First-principles data

## CaCuAs (space group P4/nmm)
PET-MAD-S 1.6 (machine-learned potential) results
unit-cell volume (Z = 2): 116.4 Å³

## CoAl2TeO8 (space group Cmmm)
DFT-HSE06 results
unit-cell volume: 224.2 Å³
number of formula units Z: 2
volume per atom: 9.342 Å³

## MgZnSeS (space group P3m1)
DFT-r2SCAN results
unit-cell volume: 91.16 Å³
number of formula units Z: 1

## MnCaSe2 (space group R-3m)
DFT-PBEsol results
remark: not the ground state
unit-cell volume (hexagonal axes, 12 atoms): 264.7 Å³

## TaPb₂ (space group Fddd)
DFT-r2SCAN results
unit-cell volume: 1163 Å³
number of atoms in the cell: 48
volume per atom: 24.23 Å³

## AgCo2F6 (space group P-1)
r2SCAN+U results
unit-cell volume (Z = 1): 115.0 Å³

## NaLiHgGeSe4 (space group I-4)
r2SCAN+rVV10 results
unit-cell volume: 416.3 Å³
number of atoms in the cell: 16

## wurtzite InN (space group P63mc)
DFT-PBEsol results
unit-cell volume: 61.59 Å³
number of atoms in the cell: 4
volume per atom: 15.40 Å³

## Gd₉Ti₆NbO₂₈ (space group Pm)
DFT-r2SCAN results
unit-cell volume: 549.1 Å³
number of atoms in the cell: 44
volume per atom: 12.48 Å³

## Hf₃B₂ (space group P4/mbm)
mBEEF results
unit-cell volume (Z = 2): 141.1 Å³

## ScCr₂AlO₆ (space group R3)
CHGNet 0.3.0 (machine-learned potential) results
unit-cell volume (hexagonal axes): 308.5 Å³
number of atoms in the cell: 30
volume per atom: 10.28 Å³

## Ta₂In₂C (space group R3̄m)
PET-OMAD-S (machine-learned potential) results
unit-cell volume (hexagonal axes, Z = 3): 256.7 Å³

## Pb₂Si₃ (space group C2/m)
PET-OMat-S (machine-learned potential) results
unit-cell volume (20 atoms): 554.3 Å³

## orthorhombic silicon diselenide (space group Ibam)
PBE+D3(BJ) results
unit-cell volume: 324.5 Å³
number of formula units Z: 4
volume per atom: 27.04 Å³

## Ta₂CrCo₃Sb₃ (space group Imm2)
DFT-PBE results
unit-cell volume: 315.4 Å³
number of atoms in the cell: 18

## HfAt₂O₇ (space group Cmcm)
DFT-r2SCAN results
unit-cell volume (40 atoms): 634.0 Å³
volume per atom: 15.85 Å³